We ran r2SCAN on Li6AsO5I (F-43m, #216) (remark: doubtful: two programs disagree under PBEsol) and found that its mean distance from the As site to its 4 nearest neighbours is 1.693 Å.